Computed values

Formula  Space group  Case  Theory  Remark  Result
Ba2Cu2PAs  P-6m2  -3% biaxial strain in the (10-10) plane  PET-OMAD-S (machine-learned potential)  -  volume 22.5 Å³ per atom
MnPd9Zn2  P4/mmm, No. 123  -  r²SCAN  -  mean Bader basin volume (Mn) 10.7 Å³; mean Bader basin volume (Pd) 15.8 Å³; mean Bader basin volume (Zn) 11.2 Å³
CsRbSn2O3  R-3m, No. 166  substitutional S on the O site, substitution level 1/12  r²SCAN+D3(BJ)  doubtful: it includes the strain energy of another functional's geometry  substitution energy 2.03 eV
NbMn3Pd12  P4/mmm, No. 123  -  r²SCAN  -  resistivity times mean free path along worst axis 28.4 ×10⁻¹⁶ Ω m²; spin polarisation of current -3 %
Cu3Al5  Fmm2  on the lattice of Ag3Al5  HISS  -  calculated band gap 0.00 eV
La2Pt4B  P2_1/m, No. 11  -  r²SCAN  -  calculated band gap 0.00 eV
Ca3Pt8Ag  R3m, No. 160  -  r²SCAN  -  energy of formation -0.82 eV per atom
CoSbS3  Pnma, No. 62  Co-on-Sb antisite defect  r²SCAN with HSE06 band edges  -  unpaired electrons (charge 0) 0.00; unpaired electrons (charge -1) 1; unpaired electrons (charge -2) 2
MgHfZnGa  Pmmm, No. 47  -  r²SCAN  -  mean Bader charge (Mg) 1.52 e; mean Bader charge (Hf) 0.98 e; mean Bader charge (Zn) -1.10 e; mean Bader charge (Ga) -1.40 e
ScZnGaSn  Pmmm, No. 47  -  r²SCAN  -  unscreened plasma energy of free electrons 6.47 eV; least unscreened plasma energy over polarisations 6.17 eV; lowest plasmon 14.18 eV; plasmonic quality −ε1/ε2 at 633 nm 0.28; sunlight absorbed by an opaque piece 32 %; daylight through a 10 nm film 14 %
Bi2SiO5  C2/c  -  r²SCAN  -  energy above hull 49 meV/atom; cohesive energy 4.88 eV/atom; density 7.43 g/cm³; formation energy with spin-orbit coupling -1.818 eV/atom
La2Zr3Si4  P21/c  -  r²SCAN  metallic, and in good metals electrons carry most of the heat  bulk over shear modulus 1.60; longitudinal sound speed 5.75 km/s; transverse sound speed 3.36 km/s; mean sound speed 3.73 km/s; Debye temperature 397 K; minimum lattice thermal conductivity 0.89 W/(m K)
YCrB4  Pbam, No. 55  -  r²SCAN  -  energy of formation -0.70 eV per atom
Au5ZnSb  P4/mmm, No. 123  -  r²SCAN  -  absorption of a small sphere in water (400 to 700 nm) 20 μm²/μm³; absorption of a small sphere in water (700 to 1350 nm) 2.0 μm²/μm³
Sc2InB2  Cmmm, No. 65  -  r²SCAN  -  quadrupole coupling size (In) 54.1 MHz; highest NQR line (In) 8.69 MHz; field gradient Vzz (B) 0.91 ×10²¹ V/m²; field gradient's asymmetry (B) 0.42; quadrupole coupling size (B) 0.891 MHz; highest NQR line (B) 0.459 MHz
Ba2Cu3CmO6  P4/mmm, No. 123  -  r²SCAN+U  One compound that might be among its lowest competing phases, Ba10Cu15Cm5O33 (structure by analogy, space group P-1, with 63 atoms in its primitive cell), went uncalculated, so the energy above the hull may be too low  energy above hull 0.0 meV/atom
YFeSi2  P21/m  -  r²SCAN  -  plasma frequency 2.95 eV; rms Fermi velocity 3.81 ×10⁵ m/s; resistivity times mean free path 23.3 ×10⁻¹⁶ Ω m²; lowest plasma frequency 2.07 eV; highest plasma frequency 3.47 eV; resistivity times mean free path along best axis 16.6 ×10⁻¹⁶ Ω m²
SbKr3F11  P-1, No. 2  -  r²SCAN+rVV10  -  energy above hull 0.0 meV/atom; cohesive energy 1.92 eV/atom; density 3.96 g/cm³; formation energy with spin-orbit coupling -1.088 eV/atom
spinel mercury indium sulfide  -  n-type carriers  r²SCAN + spin-orbit coupling  -  Seebeck coefficient at 900 K (doping 1e+18 per cm³) -335 μV/K; Seebeck coefficient at 900 K (doping 1e+19 per cm³) -164 μV/K
ordered ZnS0.2Te0.8  R3m, No. 160  +2.25% shear deformation between [11-20] and [0001]  PET-MAD-S 1.6 (machine-learned potential)  -  lowest optical phonon at the zone centre (negative if imaginary) 32.24 cm⁻¹
MgZn2In2O6  R3m, No. 160  -  PBEsol  -  energy of formation -1.69 eV per atom
Cd2Hg3ZnS6  P3m1, No. 156  substitutional As on the S site (site 5 of 6), substitution level 1/24  PBEsol  doubtful: the moment doesn't fit the electron count, so bands are partly filled on this k-mesh  net spin moment of the cell 0.556 μB; largest spin moment on one atom 0.150 μB
W3RhP2  P2_1/m, No. 11  -  r²SCAN+rVV10  -  energy of formation -0.21 eV per atom
(SiO2)0.827(B2O3)0.117(ZrO2)0.056 glass  -  -  r²SCAN+rVV10  a learned potential made the glass; the cells have voids  longitudinal speed of sound 5.40 km/s; transverse speed of sound 3.08 km/s
Cu4CdZnGe2O8(12-1)  P2, No. 3  -  r²SCAN  -  surface energy 0.77 J/m²
SrNb2O6  P21/c  holes  HSE06 + spin-orbit coupling  The holes are so heavy that they may hop rather than move in bands, which the calculation assumes  Seebeck coefficient at 300 K (doping 1e+18 per cm³) 768 μV/K; Seebeck coefficient at 300 K (doping 1e+19 per cm³) 570 μV/K; Seebeck coefficient at 300 K (doping 1e+20 per cm³) 373 μV/K; Seebeck coefficient at 300 K (doping 1e+21 per cm³) 183 μV/K
Ga2SiSe(110)  I-42d, No. 122  top layer Ga, then SiSe, from the bulk band edges  r²SCAN  -  surface ionization energy 5.22 eV
Tl2SiSe3  P-1, No. 2  -  r²SCAN+rVV10  -  energy of formation -0.55 eV per atom
BaTb2S4  Pnma  N on S's site, site 4c at 0.08 0.25 0.58, in the growth that favours it most  r²SCAN+rVV10 with HSE06 band edges  further charges may be stable  formation energy with Fermi level at valence band top (charge +2) 1.11 eV; formation energy with Fermi level at valence band top (charge +1) 1.76 eV; formation energy with Fermi level at valence band top (charge 0) 2.40 eV; formation energy with Fermi level at valence band top (charge -1) 2.99 eV
Ca3SnO (110)/cubic CdS (110) interface  -  -  r²SCAN+rVV10 with HSE06 band edges  -  valence offset (film less substrate) 2.57 eV; conduction offset (film less substrate) 0.698 eV
CuZnCl3  C2/m  -  r²SCAN+rVV10  -  nearest neighbours (Cu–Cl) 2.21 Å; nearest neighbours (Zn–Cl) 2.25 Å
Hf3VSe8  R-3m, No. 166  -  LDA  -  calculated band gap 0.00 eV